lithium terbium polyphosphate (space group C2/c, no. 15) was studied in DFT-HSE06, where its high-frequency dielectric constant equals 2.55, its index of refraction equals 1.60, its birefringence Δn equals 0.018, its below-bandgap Fresnel reflectance equals 0.053 and its electronic contribution to the polarizability equals 18.0 Å³ per formula unit. Within DFT-r2SCAN, Ba8In8O19 (space group Cm, no. 8) is found to have a high-frequency dielectric constant of 4.39, a phonon contribution to the static permittivity of 11.3, an index of refraction of 2.10, a birefringence Δn of 0.063, a below-bandgap Fresnel reflectance of 0.125 and an electronic contribution to the polarizability of 77.0 Å³ per formula unit. caesium aluminate (space group Fd-3m, no. 227) was studied in r²SCAN0, where its high-frequency dielectric constant equals 2.92, its minimum optical phonon frequency at q = 0 equals 75 cm⁻¹ and its highest zone-centre phonon wavenumber with the longitudinal-optical (LO) correction equals 948 cm⁻¹. Within DFT-HSE06, K4ZnP2 (space group R-3m, no. 166) is found to have a high-frequency dielectric constant of 4.15, an index of refraction of 2.04, a birefringence Δn of 0.272, a below-bandgap Fresnel reflectance of 0.117 and an electronic contribution to the polarizability of 28.7 Å³ per formula unit. Rb3BS3 (space group P2_1/c, no. 14) was studied in DFT-HSE06, where its high-frequency dielectric constant equals 3.14, its index of refraction equals 1.77, its birefringence Δn equals 0.071, its below-bandgap Fresnel reflectance equals 0.078 and its electronic contribution to the polarizability equals 20.2 Å³ per formula unit. KMoO3(IO3) (space group P2_1/c, no. 14) was studied in DFT-HSE06, where its high-frequency dielectric constant equals 3.43, its index of refraction equals 1.85, its birefringence Δn equals 0.256, its below-bandgap Fresnel reflectance equals 0.089 and its electronic contribution to the polarizability equals 15.0 Å³ per formula unit. Within DFT-r2SCAN, gallium metaphosphate (space group Cc, no. 9) is found to have a high-frequency dielectric constant of 2.62, a phonon contribution to the static permittivity of 3.32, an index of refraction of 1.62, a birefringence Δn of 0.016, a below-bandgap Fresnel reflectance of 0.056 and an electronic contribution to the polarizability of 13.0 Å³ per formula unit. Within r²SCANh, WAs14O24 (space group P1) is found to have a high-frequency dielectric constant of 3.10, a minimum optical phonon frequency at q = 0 of 25 cm⁻¹ and a highest zone-centre phonon wavenumber with the longitudinal-optical (LO) correction of 1035 cm⁻¹. Within DFT-HSE06, HfSnO4 (space group I41/a) is found to have a high-frequency dielectric constant of 4.36, an index of refraction of 2.09, a birefringence Δn of 0.078, a below-bandgap Fresnel reflectance of 0.124 and an electronic contribution to the polarizability of 8.56 Å³ per formula unit. MgZnSi2P4 (space group I-4, no. 82) was studied in DFT-r2SCAN, where its high-frequency dielectric constant equals 8.62, its phonon contribution to the static permittivity equals 2.11, its index of refraction equals 2.94, its birefringence Δn equals 0.019, its below-bandgap Fresnel reflectance equals 0.242 and its electronic contribution to the polarizability equals 27.3 Å³ per formula unit. Within DFT-r2SCAN, Ag3SbS4 (space group Pmn2_1, no. 31) is found to have a high-frequency dielectric constant of 7.95, a phonon contribution to the static permittivity of 2.54, an index of refraction of 2.82, a birefringence Δn of 0.047, a below-bandgap Fresnel reflectance of 0.227 and an electronic contribution to the polarizability of 32.3 Å³ per formula unit. boron thiophosphate (space group I222, no. 23) was studied in DFT-HSE06, where its high-frequency dielectric constant equals 4.22, its index of refraction equals 2.05, its birefringence Δn equals 0.486, its below-bandgap Fresnel reflectance equals 0.119 and its electronic contribution to the polarizability equals 16.1 Å³ per formula unit. alpha-lithium aluminium oxide (space group R-3m, no. 166) was studied in r²SCANh, where its high-frequency dielectric constant equals 2.86, its minimum optical phonon frequency at q = 0 equals 261 cm⁻¹ and its highest zone-centre phonon wavenumber with the longitudinal-optical (LO) correction equals 868 cm⁻¹. Within r²SCAN and r²SCAN+rVV10, Al2SbAs (space group P-4m2, no. 115) is found to have a high-frequency dielectric constant of 9.36, a phonon contribution to the static permittivity of 1.70, an index of refraction of 3.06, a birefringence Δn of 0.034, a below-bandgap Fresnel reflectance of 0.257 and an electronic contribution to the polarizability of 18.1 Å³ per formula unit. SrCa2Se3 (space group P-3m1, no. 164) was studied in r²SCAN and r²SCAN+rVV10, where its high-frequency dielectric constant equals 4.99, its phonon contribution to the static permittivity equals 5.61, its index of refraction equals 2.23, its birefringence Δn equals 0.002, its below-bandgap Fresnel reflectance equals 0.145 and its electronic contribution to the polarizability equals 22.3 Å³ per formula unit. iron monoxide (space group C2/c, no. 15) was studied in DFT-HSE06, where its high-frequency dielectric constant equals 4.90, its index of refraction equals 2.21, its birefringence Δn equals 0.060, its below-bandgap Fresnel reflectance equals 0.143 and its electronic contribution to the polarizability equals 2.78 Å³ per formula unit. Experiment gives FeO (cubic, Fm-3m) a refractive index of 2.32 (at 589 nm, 298 K). Experiment gives FeO (rocksalt, Fm-3m) an electronic permittivity of 9.6 (nonstoichiometric Fe1-xO, infrared). Mg3ZrTi2N6 (space group C2/m, no. 12) was studied in DFT-r2SCAN (remark: has imaginary modes), where its high-frequency dielectric constant equals 9.24, its index of refraction equals 3.04, its birefringence Δn equals 0.640, its below-bandgap Fresnel reflectance equals 0.255, its electronic contribution to the polarizability equals 21.7 Å³ per formula unit and its maximum polar LO phonon wavenumber equals 698 cm⁻¹. nickel orthogermanate (space group Fd-3m, no. 227) was studied in PBEsol+U, where its high-frequency dielectric constant equals 4.68, its phonon contribution to the static permittivity equals 4.66, its index of refraction equals 2.16, its birefringence Δn equals 0.000, its below-bandgap Fresnel reflectance equals 0.135 and its electronic contribution to the polarizability equals 9.21 Å³ per formula unit. Within DFT-r2SCAN, SrZnF4 (space group Cmc2_1, no. 36) is found to have a high-frequency dielectric constant of 2.28, a phonon contribution to the static permittivity of 8.64, an index of refraction of 1.51, a birefringence Δn of 0.027, a below-bandgap Fresnel reflectance of 0.041 and an electronic contribution to the polarizability of 5.87 Å³ per formula unit. Experimentally, SrZnF4 (I41/a) has a refractive index of 1.455 (at 589 nm). barium calcium tungsten oxide (space group Fm-3m, no. 225) was studied in DFT-r2SCAN (remark: has imaginary modes), where its high-frequency dielectric constant equals 4.17, its index of refraction equals 2.04, its birefringence Δn equals 0.000, its below-bandgap Fresnel reflectance equals 0.117, its electronic contribution to the polarizability equals 18.2 Å³ per formula unit and its maximum polar LO phonon wavenumber equals 729 cm⁻¹. Within r²SCAN+U and HSE06, BaCr2(P2O7)2 (space group P-1, no. 2) is found to have a high-frequency dielectric constant of 2.81, a phonon contribution to the static permittivity of 3.86, an index of refraction of 1.68, a birefringence Δn of 0.033, a below-bandgap Fresnel reflectance of 0.064 and an electronic contribution to the polarizability of 24.9 Å³ per formula unit. Within PBEsol+U, manganese gallium oxide (space group Fd-3m, no. 227) is found to have a high-frequency dielectric constant of 4.27, a phonon contribution to the static permittivity of 6.85, an index of refraction of 2.07, a birefringence Δn of 0.000, a below-bandgap Fresnel reflectance of 0.121 and an electronic contribution to the polarizability of 9.44 Å³ per formula unit. Within DFT-HSE06, PtN2S2 (space group C2/m) is found to have a high-frequency dielectric constant of 6.33, an index of refraction of 2.52, a birefringence Δn of 1.185, a below-bandgap Fresnel reflectance of 0.186 and an electronic contribution to the polarizability of 15.2 Å³ per formula unit. Lu2Ge2O7 (space group C2/m) was studied in DFT-HSE06, where its high-frequency dielectric constant equals 3.17, its index of refraction equals 1.78, its birefringence Δn equals 0.037, its below-bandgap Fresnel reflectance equals 0.079 and its electronic contribution to the polarizability equals 15.0 Å³ per formula unit.